1. SnSe₅ (C2/m), (001)-oriented surface, top layer Se, then Sn, from the bulk band edges: HSE06 surface electron affinity (EA) 5.6 eV
2. PtTeCl₂, neutral antisite Te on the Pt sublattice in a sheet, periodic cell with 32 atoms: r²SCAN electron affinity (EA) 5.2 eV
3. PbSn2Te3 (Immm), (100) surface, 4.5 Å film: HSE06 surface electron affinity (EA) 3.5 eV
4. Ca2CuFeO3S, (100) film, about 8 Å thick: HSE06 (remark: doubtful) electron affinity (EA) 3.1 eV
5. Ag2ZnSnS4 (I-42m), (101) surface, ending in Ag over S, from the bulk band edges: HSE06 surface electron affinity (EA) 5.2 eV
6. CsRb4Br5 (Immm), (001) surface, 12.2 Å film: r²SCAN surface electron affinity (EA) 1.2 eV
7. Ga2SnO4 (Ama2), (100) surface, ending in O over Ga, from the bulk band edges: HSE06 surface electron affinity (EA) 2.8 eV
8. Sr₂NbMoO₆ (C2/m), (111̄)-oriented surface, top layer Sr₂O₂, then O, from the bulk band edges: HSE06 surface electron affinity (EA) 0.8 eV
9. barium hexafluoridoplatinate(IV) (R3̄m), (112̄0)-oriented surface, top layer 2 F, then BaPtF₂, from the bulk band edges: r²SCAN surface electron affinity (EA) 5.0 eV
10. SrCaMgP₂ (Cmc2₁), (110)-oriented surface, t_film = 8.2 Å: PBEsol surface electron affinity (EA) 2.2 eV
11. NaBa₂ReO₆ (Fm3̄m), (111)-oriented surface, top layer half a plane of Na, then Ba, from the bulk band edges: r²SCAN surface electron affinity (EA) 1.6 eV
12. orthorhombic diruthenium trisilicide, (100)-oriented surface, top layer Si, then 2 Ru, from the bulk band edges: r²SCAN surface electron affinity (EA) 4.3 eV